Simulation summary

formula	symmetry	system	functional	result	expt.
Ca₂MgRu₂ intermetallic	Immm	-	r²SCAN	field gradient Vzz (Ca) -3.07 ×10²¹ V/m²; field gradient's asymmetry (Ca) 0.87; quadrupole coupling size (Ca) 3.03 MHz; highest NQR line (Ca) 0.596 MHz; field gradient Vzz (Mg) -3.48 ×10²¹ V/m²; field gradient's asymmetry (Mg) 0.42	-
Mg₃ZnO₄ (magnesium zinc oxide)	Pmmm	P = 12 GPa	PBEsol	lowest optical phonon at the zone centre (negative if imaginary) 173.5 cm⁻¹; mean lattice thermal conductivity at 300 K 30.16 W/(m K); mean lattice thermal conductivity at 300 K with a single isotope of each element 31.83 W/(m K)	-
Ta2Mn	I4/mmm	-	MACE-MPA-0 (machine-learned potential)	shear modulus (Hill average) 97.16 GPa; Young's modulus (Hill average) 259.7 GPa; elastic constant C11 414.9 GPa; elastic constant C12 228.7 GPa; elastic constant C13 178.0 GPa; elastic constant C33 389.8 GPa	-
RbPbRhF₆ (rubidium lead rhodium fluoride)	F4̄3m	-	PBEsol	electron effective mass 0.75 m_e	-
La₄ZnSn₃ intermetallic	Pmm2	-	r²SCAN	shear modulus 30.3 GPa; Young's modulus 76.9 GPa; Poisson ratio 0.27; density 6.45 g/cm³; hydrostatic bulk modulus 55.3 GPa; universal anisotropy index 0.81	-
coesite (silica)	-	temp. 300 K	r²SCAN	lattice thermal conductivity within one 100 nm grain (a) 6.3 W/(m K); lattice thermal conductivity within one 100 nm grain (b) 4.5 W/(m K); lattice thermal conductivity within one 100 nm grain (c) 6.3 W/(m K)	-
Hf₂Si(001) grown on KBr(100)	-	-	r2SCAN+rVV10	shortest distance across 2.99 Å; interface dipole 3.08 eV	-
bixbyite indium oxide	-	-	BLYP	electronic permittivity 5.16	electronic permittivity 3.95